First-principles data

triclinic KH2S4 (P1, no. 1); HSE06 hybrid DFT; calculated least direct gap: 2.73 eV; calculated band gap with spin-orbit coupling: 2.64 eV
BaAu3In3 (Pmmn), neutral Ba vacancy, Ba-rich; r2SCAN meta-GGA; formation energy: 3.5 eV
cubic TaRhCoZn (F-43m, no. 216), +3.6% (110) biaxial strain, out-of-plane dimension fixed; DFT (PBEsol); magnetic moment: 0.2 μB/atom
RbTlMoS4 (Cmcm); r2SCAN+rVV10; electron effective mass: 0.52 m_e
rhombohedral Mg3TiRh4 (10-10) (R-3m, no. 166), 3.8 Å thick film; PET-OMAD-S (machine-learned potential); surface energy: 2.0 J/m2
tetragonal Rh5SnP (P4/mmm, no. 123); HSE06 hybrid DFT; calculated band gap: 0.0 eV
tetragonal ZrAsTe (P4/nmm, no. 129); r2SCAN+D4; volume: 24 Å³/atom
CrPdPt3 (C2/m); r2SCAN meta-GGA; resistivity times mean free path along worst axis: 20.0 ×10⁻¹⁶ Ω m²
tetragonal Rb2TiBr4F2 (I4/mmm, no. 139); r2SCAN+rVV10 shifted to the HSE06 gap; refractive index at 589 nm (across c): 2.02; refractive index at 589 nm (along c): 1.72
orthorhombic AgCrO4 (Cmcm, no. 63); r2SCAN meta-GGA; electrons per atom (filled shells, Ag 4d): 9.3; band centre from the Fermi level (filled shells, Ag 4d): -3.13 eV; electrons per atom (filled shells, Cr 3d): 3.9; band centre from the Fermi level (filled shells, Cr 3d): -4.43 eV; electrons per atom (filled shells, O 2p): 4.7; band centre from the Fermi level (filled shells, O 2p): -3.28 eV
orthorhombic CoPS (cobalt phosphosulfide) (Pmn2_1, no. 31), under uniaxial strain of +2% in the [100] direction; r2SCAN meta-GGA (remark: without LO-TO splitting); highest zone-center phonon: 469 cm-1
AuGaSe2 (P42/m); GW (G₀W₀@r2SCAN); calculated band gap: 3.4 eV
orthorhombic Li2CdSiS4 (Pmn2_1, no. 31); r2SCAN meta-GGA; switching barrier upper bound: 197 meV/atom; polar well depth upper bound: 197 meV/atom; ideal switching field upper bound: 47.9 MV/cm; non-polar reference's energy above the crystal: 197 meV/atom
hexagonal Mg3RhAu2In3 (P-62m, no. 189); r2SCAN meta-GGA; colour CIELAB (L*): 80; colour CIELAB (a*): 9; colour CIELAB (b*): 1; colour CIELAB (C*): 9
Sc3NiZn2 (Cmmm), (010) surface, 13.7 Å film; N12; work function: 3.6 eV
Ga2SiTe (I-42d); AMSET without the carriers' screening of phonons (r2SCAN's bands fitted to HSE06's, with spin-orbit coupling); mobility of electrons at 300 K by AMSET: 249 cm²/(V s); peak power factor with electrons at 300 K by AMSET: 57.9 μW/(cm K²); Seebeck coefficient with 10¹⁹ electrons per cm³ at 300 K by AMSET: -340 μV/K; peak figure of merit with electrons at 300 K for an assumed lattice: 0.85; mobility of electrons at 300 K by AMSET along the second-best axis: 311 cm²/(V s); rate at which polar phonons scatter electrons in the pure crystal at 300 K: 15.3 per ps
tetragonal ZnSnAs2(100) grown on tetragonal ZnGeAs2(100), fit 3; r2SCAN+rVV10 (remark: not checked against measurements); valence offset (film less substrate): 0.00 eV; conduction offset (film less substrate): -0.32 eV
orthorhombic ReP3 (Pnma, no. 62), holes in the valence band; HSE06 with spin–orbit coupling; Seebeck coefficient at 900 K (doping 1e+18 per cm³): -17 μV/K; Seebeck coefficient at 900 K (doping 1e+19 per cm³): 143 μV/K; Seebeck coefficient at 900 K (doping 1e+20 per cm³): 226 μV/K; Seebeck coefficient at 900 K (doping 1e+21 per cm³): 108 μV/K
cubic Sr2TmReO6 (Fm-3m, no. 225); r2SCAN meta-GGA; formation energy: -2.9 eV/atom
orthorhombic Al2O3 (aluminum oxide) (Pna2_1, no. 33), F_O defect, Wyck. 4a, frac. coords. 0.02 0.82 0.13, most defect-favoring growth limit; r2SCAN with HSE06 band edges (remark: further charges may be stable); formation energy with Fermi level at valence band top (charge +1): -3.58 eV; formation energy with Fermi level at valence band top (charge -1): 9.57 eV
β-Ga2O3 (C2/m), N on O's site next to a vacancy of Ga; HSE06 hybrid DFT (remark: N_O–v_Ga(+1) can rearrange into a lower defect; N_O–v_Ga can rearrange into a lower defect); net spin moment (charge +1): 1 μB
Hf0.79Al0.21Ox glass; r2SCAN+rVV10 (remark: a learned potential made the glass); density: 8.353 g/cm³; Young's modulus: 150.412 GPa; mean coordination of the cations: 6.019; mean bond length: 2.061 Å; formation energy: -3.619 eV/atom
Ga2V2O7 (C2/c), at 300 K; r2SCAN+U; cubic forces at classical thermal displacements percent of harmonic: 16; four phonon percent of heat carrying phonons scattering: 9; tunnelling percent of conductivity: 23
monoclinic Y2Ru2Si2C (C2/m, no. 12); r2SCAN meta-GGA; shear modulus: 77.7 GPa; Young's modulus: 196 GPa; Poisson ratio: 0.26; density: 6.34 g/cm³; hydrostatic bulk modulus: 137 GPa; universal anisotropy index: 0.38
monoclinic RbPa2SbS8 (Cm, no. 8), 121Sb Mössbauer resonance; r2SCAN+rVV10; isomer shift against InSb (Sb): -4.06 mm/s; quadrupole coupling (Sb): 10.19 mm/s; field gradient Vzz (Sb): -23.2 ×10²¹ V/m²; field gradient's asymmetry (Sb): 0.90
CsCl-type AuMg, +2.25% (001) biaxial strain, out-of-plane dimension fixed; MACE-MPA-0 (machine-learned potential); lowest optical phonon at the zone centre (negative if imaginary): 162.5 cm⁻¹
CaCdO2 (P4/mmm); vdW-DF2; bulk modulus: 106 GPa
Cd0.8125Mg0.1875S0.375Se0.625/ZnCdSe (Zn fraction 0.375) heterojunction, pseudomorphic on ZnTe(110); HSE06 with spin–orbit coupling; electron barrier from the first layer into the second: -0.095 eV; hole barrier from the first layer into the second: -0.299 eV; calculated first layer's gap: 1.815 eV; calculated second layer's gap: 1.422 eV
tetragonal NaMg4PAs2 (P4/mmm, no. 123); optPBE-vdW; lowest optical phonon at the zone centre (negative if imaginary): -37.41 cm⁻¹
tetragonal MgNb2Pt9 (P4/mmm, no. 123); HSE06 hybrid DFT; density of states within about 0.4 eV of the Fermi level: 0.282 states/eV per atom
Ba3Al2Si2 (Immm), Al and Si on each other's sites, charge: 0; r2SCAN meta-GGA; energy to exchange two nearby atoms: 0.36 eV
AuPF6 (Fm-3m); HSE06 hybrid DFT; calculated least direct gap: 3.43 eV; calculated band gap with spin-orbit coupling: 2.99 eV; calculated least direct gap with spin-orbit coupling: 3.00 eV